cubic LaPt₃ in Pm-3m, cubic | PBE | volume of the unit cell (4 atoms): 76.00 Å³
trigonal Na₂Nb₂Se₃S in P3m1, trigonal | MACE-MPA-0 (machine-learned potential) | volume of the unit cell: 161.7 Å³ | number of formula units Z: 1
triclinic C₂₂H₁₀N₈PtS₈ in P-1, triclinic | r²SCAN+rVV10 | volume of the unit cell (49 atoms): 646.3 Å³ | volume per atom: 13.19 Å³
rhombohedral Ni₄GeSi₃ in R3, rhombohedral | PBE | volume of the unit cell (hexagonal axes): 290.0 Å³ | number of formula units Z: 3 | volume per atom: 12.08 Å³
monoclinic Sr₂Pb₃O₈ in C2/m, monoclinic | HSE06 | volume of the unit cell: 422.5 Å³ | number of atoms in the cell: 26
monoclinic NaV₂O₄ in C2/c, monoclinic | LDA | volume of the unit cell: 297.1 Å³ | number of atoms in the cell: 28 | volume per atom: 10.61 Å³
cubic Nb₂CrMn in Fm-3m, cubic | SCAN+rVV10 | volume of the unit cell: 228.2 Å³ | number of atoms in the cell: 16
hexagonal La₅Ge₃ in P6₃/mcm, hexagonal | BLYP | volume of the unit cell: 518.4 Å³ | number of atoms in the cell: 16 | volume per atom: 32.40 Å³
PdCd in P4/mmm | TM | volume of the unit cell: 33.30 Å³ | number of formula units Z: 1
monoclinic ordered Zr₀.₅Ti₀.₅S₂ in C2/m, monoclinic | r²SCAN+rVV10 | volume of the unit cell: 253.2 Å³ | number of atoms in the cell: 12 | volume per atom: 21.10 Å³
LaBiAl2O6 in Imm2 | MACE-MPA-0 (machine-learned potential) | volume of the unit cell (20 atoms): 228.1 Å³ | volume per atom: 11.41 Å³
sulvanite Cu3NbS4 in P-43m | BLYP | volume of the unit cell: 184.5 Å³ | number of formula units Z: 1 | volume per atom: 23.06 Å³